Calculated properties

* Li2CaY4Cu3 (space group P4/mmm): DFT (r2SCAN) formation energy from the elements -0.09 eV per atom
* KSiF₅ (space group P6₃/mmc, #194): DFT-PBE density 1.31 g/cm³, E_hull (compound itself excluded from the hull) 25 meV atom⁻¹, cohesive energy 4.73 eV per atom
* Na₂GeTeO₆ (space group R3, #146): r2SCAN+rVV10 calculated band gap E_g 3.83 eV
* GaBAs₂ (space group P4̄m2, #115), uniaxially strained by -3.6% along [110]: DFT-PBEsol strain averaged over the two transverse directions 1.146 %
* Hg₂TeAt₂ (space group P3, #143): hybrid DFT (HSE06) calculated band gap E_g 1.21 eV
* AuInTe₂ (space group Ibam, #72): r2SCAN+rVV10 density 7.49 g/cm³, cohesive energy 3.14 eV per atom
* Na2PtTe2 (space group Cmc21): DFT (r2SCAN) total magnetic moment per atom 0.00 μ_B/atom
* LiAl₂B₂ (space group R3̄m, #166): DFT (r2SCAN) formation energy from the elements -0.09 eV per atom
* TiFeNiAl (space group P4/nmm, #129), double counting: fixed, kelvin: 600: PBEsol+DMFT at 600 K with a fixed double counting smaller of the magnetic-ion shares of the valence and conduction band edge states in DMFT, taken as 0 when no gap exists or a wide band sets it 0.0 %
* Ga₂AlAs₃ (space group P3m1, #156), (112̄0) slab, d_slab = 6.0 Å: hybrid DFT (HSE06) E_vac − E_CBM 4.72 eV
* LaNdO3 (space group P3m1), -0.5% biaxial strain in the (0001) plane: DFT-PBE lattice constant a 3.853 Å, lattice parameter c 6.190 Å, density 6.909 g/cm³, mean distance to the closest neighbouring atom 2.392 Å, shortest O–neighbor distance in the first coordination shell 2.298 Å, distance from O to its farthest first-shell neighbor 2.745 Å
* LiNiH₂ (space group R3̄m, #166), double counting: fixed, kelvin: 600: PBEsol+DMFT at 600 K with a fixed double counting smaller of the magnetic-ion shares of the valence and conduction band edge states in DMFT, taken as 0 when no gap exists or a wide band sets it 0.0 %
* CrB-type calcium monosilicide, at p = 6 GPa: DFT-PBEsol distance from Ca to its farthest first-shell neighbor 3.771 Å, ΔV/V_0 -8.453 %
* LaCrO₄Cl (space group C2/m, #12): derived from G₀W₀@HSE06 one-shot GW bandgap correction ΔE_g on top of HSE06 1.52 eV
* Sn4Se7S (space group R3m): DFT-PBE formation energy from the elements -0.34 eV per atom
* rock-salt ZrC (space group Fm-3m), at 12 GPa: DFT-PBE calculated band gap E_g 0.00 eV
* LaNi2Sn2 (space group P4/nmm): r2SCAN+rVV10 density 8.18 g/cm³, E_hull (compound itself excluded from the hull) -11 meV atom⁻¹, cohesive energy 4.80 eV per atom, electronic density of states at the Fermi level N(E_F) 0.62 per eV per atom
* HfTaVC2 (space group R3m): SevenNet-0 (machine-learned potential) formation energy from the elements -0.62 eV per atom
* ScGa₂ (space group Imma, #74): phonons alone in r2SCAN, at 300 K electron MFP at 300 K from r²SCAN 5.7 nm
* Ni3Pt (space group I4/mmm): DFT-PBE volume 12.2 Å^3/atom
* CsYS₂ (space group R3̄m, #166): r2SCAN+rVV10 density 4.14 g/cm³, E_hull (compound itself excluded from the hull) -109 meV atom⁻¹, cohesive energy 5.00 eV per atom
* ordered ZnSe₀.₅S₀.₅ (space group P4̄m2, #115): r2SCAN, of the electrons alone optical index n 2.430, birefringence 0.000
* Ar₂K₂PtS₂ (space group Cmmm, #65): DFT (r2SCAN) volume 29.5 Å^3/atom
* niobium disulfide (NbS₂), ultrathin sheet, bilayer, 180° twist, S on top of Nb: PBE+D3(BJ) lattice constant a 3.305 Å, mean distance to the closest neighbouring atom 2.467 Å, thickness t measured between outermost atomic centres 9.129 Å, centre-to-centre interlayer spacing 5.993 Å